Calculations on kappa-carbide Fe3AlC with GGA-PBE yield a net magnetic moment of 3.08 μB per formula unit.

With r²SCAN, we obtain for Rb3PdF5 (P4/mbm) a total magnetic moment per formula unit of 0.00 μ_B.